ThP2 [Pnma] / derived from the RPA on the volume (on r2SCAN's orbitals) / mass of Th per volume by the RPA: 5.95 g/cm³